compound & symmetry & functional & result \\
\hline
Li13P4N10Cl3 & Fm-3m & r2SCAN & conventional cell volume (Z = 8) 2657 Å³ \\
fluorite-type lead fluoride & - & PBEsol & conventional cell volume 204.6 Å³; number of formula units Z 4 \\
Pt3Si & Pm-3m & HSE06 & conventional cell volume (Z = 1) 57.96 Å³ \\
Li3FeN2 & Pm & r2SCAN & conventional cell volume (Z = 3) 163.4 Å³ \\
Ti$_3$Mo$_5$ & Imm2 & PET-OMAD-S (machine-learned potential) & conventional cell volume 245.5 Å³; number of atoms in the cell 16 \\
Mg$_2$InGa$_3$O$_8$ & R$\bar{3}$m & PET-OMAD-S (machine-learned potential) & conventional cell volume (hexagonal axes) 464.2 Å³; number of formula units Z 3; volume per atom 11.05 Å³ \\
CdHgZn2S4 & I-4 & rMS-RPBEl & conventional cell volume 367.5 Å³; number of formula units Z 2; volume per atom 22.97 Å³ \\
Li$_3$SbSe$_3$S & Cm & r2SCAN & conventional cell volume (Z = 2) 390.3 Å³; volume per atom 24.40 Å³ \\
chalcopyrite zinc silicon arsenide & - & r2SCAN & conventional cell volume 343.4 Å³; number of formula units Z 4 \\
Th3SiC & Cmcm & r2SCAN & conventional cell volume (Z = 4) 483.8 Å³; volume per atom 24.19 Å³ \\
YLuCuO$_2$ & I4mm & MACE-MPA-0 (machine-learned potential) & conventional cell volume (Z = 2) 179.8 Å³; volume per atom 17.98 Å³ \\
ZrCoBi & F$\bar{4}$3m & r2SCAN+rVV10 & conventional cell volume (12 atoms) 234.2 Å³; volume per atom 19.52 Å³ \\
BaY2F8 & I-42m & r2SCAN & conventional cell volume (22 atoms) 387.6 Å³ \\
WZnGa2 & I-4m2 & optB88-vdW & conventional cell volume (Z = 2) 121.1 Å³ \\
Y6ON5 & C2/m & r2SCAN & conventional cell volume (24 atoms) 347.5 Å³; volume per atom 14.48 Å³ \\
Ta$_2$NbN$_3$ & P$\bar{6}$2c & PET-OMat-S (machine-learned potential) & conventional cell volume 139.7 Å³; number of atoms in the cell 12 \\
Mo$_2$Cu & I4/mmm & r2SCAN-L & conventional cell volume (Z = 2) 88.47 Å³; volume per atom 14.75 Å³ \\
Mg$_2$PdO$_3$ & Immm & r2SCAN & conventional cell volume 120.7 Å³; number of atoms in the cell 12 \\
HfGeSi2O8 & Immm & PBEsol & conventional cell volume (24 atoms) 225.1 Å³; volume per atom 9.380 Å³ \\
La3Y3Li3Mg2Al & Imm2 & MACE-MPA-0 (machine-learned potential) & conventional cell volume 666.5 Å³; number of atoms in the cell 24; volume per atom 27.77 Å³ \\
NaAgO2 & C2/m & HSE06 & conventional cell volume 105.5 Å³; number of atoms in the cell 8; volume per atom 13.19 Å³ \\
K2CuIn3Se6 & C2/c & LDA & conventional cell volume 2633 Å³; number of atoms in the cell 96; volume per atom 27.43 Å³ \\
Sr$_3$Ca$_3$Ag$_4$Zn$_2$ & C2/m & HSE06 & conventional cell volume (24 atoms) 684.2 Å³; volume per atom 28.51 Å³ \\
CF & P-3m1 & r2SCAN+rVV10 & conventional cell volume (4 atoms) 32.20 Å³ \\